Q: What does PBEsol give for Cu<sub>2</sub>Ni<sub>3</sub>Sn<sub>2</sub> (No. 8)?
A: The cell volume V (Z = 2) is 208.0 Å³.